First-principles data

r2SCAN+rVV10 run on C11H12Cl2 (space group P-1, triclinic) finished: shear modulus μ = 6.0 GPa, Young's modulus = 14.8 GPa, lateral contraction ratio ν = 0.24, density = 1.41 g/cm^3, hydrostatic bulk modulus = 9.1 GPa, universal anisotropy = 1.3
r2SCAN meta-GGA run on Mg2O18Ru7 (space group P-1, triclinic) finished: shear modulus μ = 61.9 GPa, Young's modulus = 159 GPa, lateral contraction ratio ν = 0.29, density = 5.60 g/cm^3, hydrostatic bulk modulus = 120 GPa, universal anisotropy = 1.6
r2SCAN meta-GGA run on Cr3Zn3C (space group Fd-3m) finished: shear modulus μ = 97 GPa, Young's modulus = 236 GPa
r2SCAN meta-GGA run on Ge2NaPd3 (space group P6/mmm, hexagonal) finished: shear modulus μ = 29 GPa, Young's modulus = 81 GPa
r2SCAN meta-GGA run on Ir2Sn3Zr3 (space group P-62m, hexagonal) finished: shear modulus μ = 54.1 GPa, Young's modulus = 143 GPa, lateral contraction ratio ν = 0.33, density = 10.4 g/cm^3, hydrostatic bulk modulus = 137 GPa, universal anisotropy = 0.95
r2SCAN meta-GGA run on Mg3Pd2Si (space group C2/m) finished: shear modulus μ = 22.9 GPa, Young's modulus = 62.3 GPa, lateral contraction ratio ν = 0.36, density = 4.94 g/cm^3, hydrostatic bulk modulus = 70.1 GPa, universal anisotropy = 3.1
r2SCAN meta-GGA run on InIrZn (space group Pmmm, orthorhombic) finished: shear modulus μ = 59.3 GPa, Young's modulus = 155 GPa, lateral contraction ratio ν = 0.31, density = 10.9 g/cm^3, hydrostatic bulk modulus = 130 GPa, universal anisotropy = 1.6
r2SCAN meta-GGA run on ordered W0.25Mo0.75 (space group P2/m, monoclinic) finished: shear modulus μ = 135 GPa, Young's modulus = 350 GPa, lateral contraction ratio ν = 0.30, density = 12.5 g/cm^3, hydrostatic bulk modulus = 285 GPa, universal anisotropy = 0.16
r2SCAN+U run on CaNi2O4 (space group Pbcm, orthorhombic) finished: shear modulus μ = 83.8 GPa, Young's modulus = 211 GPa, lateral contraction ratio ν = 0.26, density = 5.20 g/cm^3, hydrostatic bulk modulus = 145 GPa, universal anisotropy = 0.12
r2SCAN meta-GGA run on B2CoTa2 (space group P4/mbm, tetragonal) finished: shear modulus μ = 184 GPa, Young's modulus = 452 GPa
r2SCAN+rVV10 run on Li2O9Ti4 (space group P-3c1, trigonal) finished: shear modulus μ = 75 GPa, Young's modulus = 192 GPa
r2SCAN meta-GGA run on BaCsPd6Si2 (space group P6/mmm, hexagonal) finished: shear modulus μ = 8 GPa, Young's modulus = 21 GPa
r2SCAN meta-GGA run on K2O8RbV2Y (space group P-3m1, trigonal) finished: shear modulus μ = 30.1 GPa, Young's modulus = 75.5 GPa, lateral contraction ratio ν = 0.25, density = 3.44 g/cm^3, hydrostatic bulk modulus = 49.6 GPa, universal anisotropy = 0.85
r2SCAN+U run on Ca2MnO6Ta (space group P-1, triclinic) finished: shear modulus μ = 87.1 GPa, Young's modulus = 222 GPa, lateral contraction ratio ν = 0.27, density = 5.84 g/cm^3, hydrostatic bulk modulus = 160 GPa, universal anisotropy = 0.24; vs observed: CaMn0.5Ta0.5O3 (alloy, orthorhombic perovskite, Pnma): density = 5.811 g/cm³ (X-ray density)
r2SCAN+U run on Mn3O8V (space group Cmc21, orthorhombic) finished: shear modulus μ = 79.7 GPa, Young's modulus = 204 GPa, lateral contraction ratio ν = 0.28, density = 4.65 g/cm^3, hydrostatic bulk modulus = 151 GPa, universal anisotropy = 0.26
r2SCAN meta-GGA run on Rb3Cr(O2)4 (space group I-42m) finished: shear modulus μ = 16.8 GPa, Young's modulus = 43.5 GPa, lateral contraction ratio ν = 0.30, density = 3.82 g/cm^3, hydrostatic bulk modulus = 35.4 GPa, universal anisotropy = 0.63